Ir1 Si1 Ti6 (space group Pm-3) by r²SCAN -> total magnetic moment 2.09 μB per formula unit
Mo2 O7 W1 (space group P2_1) by r2SCAN+rVV10 (remark: the magnetic order is undecided) -> magnetic moment per formula unit 0.01 μB